DFT results

crystal, symmetry, system, theory, remark, result
HgZn5S4Se2, No. 156, "As_S (site 1 of 4), 1 out of 16", HSE12, "doubtful: the run may have ended in a false, metastable or unconverged electronic or spin state", calculated widest band gap in the vicinity of the Fermi level 1.873 eV; total magnetization of the cell 0.000 μ_B; maximum spin magnetic moment on a single atom 0.081 μ_B
Y5RuPd2, No. 55, -, r²SCAN, -, DOS at EF 0.59 per eV per atom